First-principles data

pyrite-type PdS2 [Pa-3] was studied in DFT-PBE, where its volume of the unit cell equals 211.7 Å³ and its number of atoms in the cell equals 12.
Within DFT (r2SCAN), PdPt2Zn [Cmmm] is found to have a unit-cell volume (8 atoms) of 117.3 Å³.
ScInS3 [P21/m] was studied in PET-OMat-S+D3(BJ) (machine-learned potential), where its unit cell volume equals 235.2 Å³ and its number of atoms in the cell equals 10.
Within r²SCAN+rVV10, Ag16Cd7Ge8WTe8Se24 [P1] is found to have a cell volume of 1740 Å³ and a number of formula units Z of 1.
Within GFN1-xTB (tight binding), Al2AsP [P-4m2] is found to have a volume of the conventional unit cell of 85.79 Å³ and a number of formula units Z of 1.
Pb2SiC3 [P3m1] was studied in MS-PBEl, where its volume of the unit cell equals 97.21 Å³ and its number of formula units Z equals 1.
Within DFT (r2SCAN), Ba8Zr7TiO24 [Pm-3m] is found to have a unit cell volume of 584.0 Å³ and a number of atoms in the cell of 40.
TiTaSe4 [C2/m] was studied in PET-OMAD-S (machine-learned potential), where its unit cell volume (24 atoms) equals 576.6 Å³ and its volume per atom equals 24.02 Å³.
Within r²SCAN+U, Mn2GaSbO6 [R3] is found to have a volume of the conventional unit cell (hexagonal axes, Z = 3) of 339.9 Å³.
IrCoSi2 [Pmn21] was studied in DFT (r2SCAN), where its unit cell volume equals 102.7 Å³, its number of atoms in the cell equals 8 and its volume per atom equals 12.84 Å³.
Within DFT (r2SCAN), Mg2YAu [Cmcm] is found to have a conventional cell volume of 364.0 Å³ and a number of atoms in the cell of 16.
ordered Hf0.5Ti0.5O2 [P-421m] was studied in BLYP, where its unit cell volume (12 atoms) equals 144.5 Å³.
Within DFT-PBEsol, ordered Mg2Ga0.5In2.5 [P4/mmm] is found to have a volume of the conventional unit cell (10 atoms) of 222.5 Å³.
Ta3NbC4 [Cmmm] was studied in DFT (r2SCAN), where its volume of the unit cell equals 178.4 Å³, its number of formula units Z equals 2 and its volume per atom equals 11.15 Å³.
Within DFT (r2SCAN), CsSrRu2Rh2As4 [P-4m2] is found to have a unit cell volume of 222.5 Å³ and a number of formula units Z of 1.
ordered PbTe0.5S0.5 [P4/mmm] was studied in DFT-PBE, where its unit cell volume equals 126.0 Å³ and its number of atoms in the cell equals 4.
Within DFT-PBEsol, Li2FeCuO4 [I-4m2] is found to have a volume of the conventional unit cell (16 atoms) of 134.5 Å³.
PtNi3Si4 [Pm] was studied in revPBE, where its unit cell volume equals 105.6 Å³, its number of atoms in the cell equals 8 and its volume per atom equals 13.20 Å³.
KTaB2O6 [Pna21] was studied in r²SCAN+rVV10, where its cell volume equals 512.0 Å³ and its number of atoms in the cell equals 40.
Na2Ge [P4/nmm] was studied in DFT-PBE, where its unit cell volume equals 157.1 Å³, its number of formula units Z equals 2 and its volume per atom equals 26.19 Å³.
Within DFT (r2SCAN), rubidium hexabromotellurate [I4/m] is found to have a volume of the conventional unit cell (Z = 2) of 642.8 Å³.
Within hybrid DFT (HSE06), CoRuAu2 [I-4m2] is found to have a unit-cell volume of 124.7 Å³, a number of formula units Z of 2 and a volume per atom of 15.58 Å³.
Within DFT (LDA), BaCaTaNbO6 [F-43m] is found to have a conventional cell volume of 513.2 Å³ and a number of atoms in the cell of 40.
Sm3Co6Zn2 [Im-3m] was studied in DFT-PBE, where its unit cell volume (44 atoms) equals 724.2 Å³.
Ac2Cu2O5 [C2/m] was studied in DFT (r2SCAN), where its unit cell volume (Z = 2) equals 275.0 Å³.
Within r²SCAN+rVV10, Ac2SiO4Te [Pbcm] is found to have a unit-cell volume of 578.2 Å³ and a number of atoms in the cell of 32.
Within AFQMC, zinc telluride is found to have a unit-cell volume (8 atoms) of 225.5 Å³.
TiSO4 [P1] was studied in r²SCAN+U+rVV10, where its unit cell volume equals 1089 Å³ and its number of atoms in the cell equals 72.
Within r²SCAN+U, MgFe2F6 [Pnnm] is found to have a cell volume (18 atoms) of 224.8 Å³.
Within hybrid DFT (HSE06), Eu2Zn2GeSn [P-6m2] (remark: doubtful: it relaxed to a cell whose proportions differ from the given one's by over 8%) is found to have a unit-cell volume of 154.9 Å³, a number of formula units Z of 1 and a volume per atom of 25.81 Å³.
Within DFT (r2SCAN), ordered TiGe1.5Si0.5 [Pmma] is found to have a unit cell volume of 187.4 Å³ and a number of atoms in the cell of 12.
LaIr3B [Pm-3m] was studied in DFT-PBE, where its unit cell volume equals 79.90 Å³ and its number of formula units Z equals 1.